DFT results

Formula, Symmetry, Method, Remark, Result
amorphous (Bi2O3)0.595(SiO2)0.276(Nb2O5)0.129, -, r²SCAN+rVV10, a learned potential made the glass, vibrational entropy S_vib at room temperature 3.03 k_B per atom; zero-point vibrational energy (ZPVE) 62.2 meV per atom
Fe5Ni4, I4/mmm, r²SCAN, -, energy above the ground-state hull 43 meV per atom; energy of cohesion 4.71 eV/atom; D(EF) 0.43 per eV per atom; bare electronic specific heat coefficient γ 9.18 mJ/(mol K²); density ρ 8.37 g/cc
YbPtIn, P-62m, r²SCAN, -, energy above the ground-state hull 0.0 meV per atom; energy of cohesion 4.40 eV/atom; D(EF) 0.88 per eV per atom; bare electronic specific heat coefficient γ 6.21 mJ/(mol K²); density ρ 12.36 g/cc; E_form (SOC) -1.032 eV/atom
Ti2IrGe2, P4/mbm, PBEsol+DMFT, -, electronic heat capacity coefficient 10.635 mJ/(mol K²)
tin(II) chloride fluoride (SnClF), Pnma, r²SCAN+rVV10, -, isochoric heat capacity CV at T = 50 K 28.2 J/(mol K); isochoric heat capacity CV at T = 100 K 49.2 J/(mol K); isochoric heat capacity CV at T = 200 K 65.4 J/(mol K); isochoric heat capacity CV at T = 298 K 70.2 J/(mol K); isochoric heat capacity CV at T = 600 K 73.5 J/(mol K); isochoric heat capacity CV at T = 1000 K 74.4 J/(mol K)
KV4O10, Cmcm, r²SCAN, -, energy above the ground-state hull 0.0 meV per atom; energy of cohesion 5.75 eV/atom; D(EF) 0.14 per eV per atom; bare electronic specific heat coefficient γ 5.1 mJ/(mol K²); density ρ 3.37 g/cc
Sr3Pd6PtB2, R-3m, r²SCAN, -, energy above the ground-state hull 3 meV per atom; energy of cohesion 4.65 eV/atom; D(EF) 0.19 per eV per atom; bare electronic specific heat coefficient γ 5.5 mJ/(mol K²); density ρ 8.83 g/cc; E_form (SOC) -0.633 eV/atom
Pb2(SeO4)F2, C2/c, r²SCAN, -, vibrational contribution to the entropy at 50 K 43.2 J/(mol K); vibrational contribution to the entropy at 100 K 105.3 J/(mol K); vibrational contribution to the entropy at 200 K 202.5 J/(mol K); vibrational contribution to the entropy at 298 K 271.8 J/(mol K); vibrational contribution to the entropy at 600 K 411.3 J/(mol K); vibrational contribution to the entropy at 1000 K 521.1 J/(mol K)